Simulation summary

r²SCAN predicts that Ag6BaP2 (space group P4/mmm) has a formation energy of -0.28 eV per atom.
r2SCAN+rVV10 predicts that ordered CdBr1.5Cl0.5 (space group Pm) has a formation energy of -1.14 eV per atom.
r²SCAN predicts that PtRhV6 (space group Pm-3) has a formation energy of -0.42 eV per atom.
LDA predicts that CuBa2Si (space group R3m) has a formation energy of -0.27 eV per atom.
GAM predicts that ordered In0.25Ga0.75As0.5Sb0.5 (space group Cmm2) has a formation energy of -0.16 eV per atom.
r2SCAN+rVV10 predicts that HgPb3I6Br2 (space group C2/m) has a formation energy of -0.66 eV per atom.
r²SCAN predicts that VCoS2 (space group Pnma) has a formation energy of -0.76 eV per atom.
MACE-MPA-0+D3(BJ) (machine-learned potential) gives Sn3Ti2S10 (space group P-3m1) a formation energy of -0.85 eV per atom.
GGA-PBEsol gives RbCu2VS4 (space group Ama2) a formation energy of -0.85 eV per atom.
r²SCAN predicts that SnV6P (space group Pm-3) has a formation energy of -0.36 eV per atom.
HSE gives ZnCu2Ti (space group P4/mmm) (remark: doubtful: it includes the strain energy of another functional's geometry) a formation energy of -0.03 eV per atom.
SG4 predicts that MgSrBaAs2 (space group Cmc21) has a formation energy of -1.04 eV per atom.
r2SCAN+rVV10 predicts that ordered In0.5Al0.5Sb (space group P-4m2) has a formation energy of -0.21 eV per atom.
r²SCAN gives PtPd3As2 (space group Cmc21) a formation energy of -0.36 eV per atom.
GGA-PBEsol predicts that NbHfO4 (space group Pc) has a formation energy of -3.09 eV per atom.
r2SCAN+SOC gives Mg2TaPt3 (space group P4/mmm) a formation energy of -0.79 eV per atom.